Ag2S (Fm-3m)
functional: PET-OMat-S (machine-learned potential)
volume of the unit cell: 243.1 Å³
number of formula units Z: 4
volume per atom: 20.26 Å³

Al₂CoFe₄ (R3̄m, No. 166)
functional: MACE-MPA-0 (machine-learned potential)
cell volume V (hexagonal axes): 250.5 Å³
number of atoms in the cell: 21
volume per atom: 11.93 Å³